DFT results

We ran r2SCAN+rVV10 on K2Ag2NpSe4 (C2/m, #12) and found that its mean electron mass is 6.80 electron masses.

When CoU2O6 (P321, #150) is calculated with r2SCAN+U, the energy of formation is -3.00 eV per atom.

We ran GFN1-xTB (tight binding) on ZrMoSe4 (Cm, #8) and found that its volume is 22.0 Å³ per atom.

When K2HfSnTe4 (P2/m) is calculated with r2SCAN shifted to the HSE06 gap + SOC, the refractive index at 589 nm (along a) is 2.45, the refractive index at 589 nm (along b) is 2.65 and the refractive index at 589 nm (perpendicular to the ab plane) is 2.98.

When AgHg2InS4 (Pmn21, #31) is calculated with r²SCAN, the volume is 25.3 Å³ per atom.

When Ni5RuZn4 (P4/mmm, #123) is calculated with r²SCAN, the plasma frequency is 4.69 eV, the rms Fermi velocity is 4.14 ×10⁵ m/s, the resistivity times mean free path is 10.9 ×10⁻¹⁶ Ω m², the lowest plasma frequency is 4.10 eV, the highest plasma frequency is 4.96 eV and the resistivity times mean free path along best axis is 9.51 ×10⁻¹⁶ Ω m².

When Ta2Mn3Ge (R-3m) (spins 120° order) is calculated with AM05, the volume is 13.2 Å³ per atom.

When the (110) face of Pb6S5Te (P2/m, #10) (7.3-Å-thick slab) is calculated with HSE, the theoretical band gap is 1.62 eV.